DFT results

## Y2Ir3CuSi4 (P-4m2)
r²SCAN results
N_4d(EF) of Y in states/(eV·Y atom): 0.61
N_5d(EF) of Ir in states/(eV·Ir atom): 0.42
N_3d(EF) of Cu in states/(eV·Cu atom): 0.13
N_3p(EF) of Si in states/(eV·Si atom): 0.32

## AgSe6Br2 (#2)
r2SCAN+rVV10 results
N_4d(EF) of Ag in states/(eV·Ag atom): 0.21
N_4p(EF) of Se in states/(eV·Se atom): 0.12
N_4p(EF) of Br in states/(eV·Br atom): 0.15